- cubic InZn2Ca [Fm-3m]: r²SCAN (remark: doubtful) average electron speed at the Fermi level 10.78 10⁵ m/s
- rhombohedral Cu2PdMg2 [R-3m]: r²SCAN D(E_F) 0.26 per eV per atom
- rhombohedral ordered Mg0.5Hg0.5Se0.5S0.5 [R3m]: r2SCAN+rVV10 11 component of the elastic stiffness tensor in Voigt notation 81.5 GPa, 12 component of the elastic stiffness tensor in Voigt notation 45.0 GPa, 13 component of the elastic stiffness tensor in Voigt notation 39.3 GPa, 33 component of the elastic stiffness tensor in Voigt notation 85.3 GPa, 44 component of the elastic stiffness tensor in Voigt notation 13.2 GPa, 14 component of the elastic stiffness tensor in Voigt notation -7.1 GPa
- cubic MnFr2I6 [Fm-3m]: r2SCAN+U+rVV10 N(E_F) with SOC 0.67 per eV per atom
- tetragonal BiCa2Sr2SbO [I4mm]: r2SCAN + spin-orbit coupling (remark: The undoped crystal's own electrons and holes change the coefficient by 10 μV/K or more up to 10¹⁸ per cm³ at 900 K, and the second set's often at heavier doping and lower temperature too. Those values hang on the gap, and on giving electrons and holes the same relaxation time. r2SCAN usually makes a gap too narrow. HSE06 gives these bands a gap of 0.90 eV) intrinsic S at 600 K -99 μV K⁻¹, intrinsic S at 900 K -76 μV K⁻¹
- orthorhombic Ir6HfMg5 [Cmmm]: r²SCAN ε_2^inter(3 eV) 10, ε_2^inter(5 eV) 8.7
- rhombohedral Hf3SSe2Te3 [R3], sheet, 1 monolayer: BEEF-vdW cleaving energy 0.21 J m-2
- trigonal In3Ni4Y2 [P-3m1], with the lattice vectors of Y2Pd4In3: r²SCAN average nearest-neighbor distance ⟨d_NN⟩ 2.634 angstrom, first-shell ⟨d⟩ at the Ni site 3.059 angstrom